Calculated properties

La₂FeCoGe₂C (Cm, monoclinic) was studied in r²SCAN, where its formation energy equals -0.55 eV/atom.
Within r²SCAN+rVV10, La2RuSe (P4mm) is found to have a lightness in the CIE L*a*b* color space of 67, a CIELAB a* of 6, a CIELAB b* of 11 and a CIELAB chroma C* of 12.
Within r²SCAN, Ti₂Co₇ (Fmmm, orthorhombic) (remark: metallic, and in good metals electrons carry most of the heat) is found to have a Pugh ratio (K/G) of 2.29, a longitudinal acoustic velocity of 6.01 km/s, a transverse sound velocity of 3.16 km/s, a Debye velocity of 3.53 km/s, a Debye temperature θ_D of 460 K and a κ_L,min of 1.3 W/mK.
Within r²SCAN, Ba₃ZrOs₂O₉ (P6₃/mmc, hexagonal) is found to have an unscreened plasma frequency of 0.95 eV, a Fermi velocity v_F (rms) of 0.97 ×10⁵ m/s, a figure of merit ρ_0λ of 63.3 ×10⁻¹⁶ Ω m², a ħω_p,min of 0.08 eV, an ω_p,max of 1.16 eV and a resistivity × MFP along the best axis of 42.5 ×10⁻¹⁶ Ω m².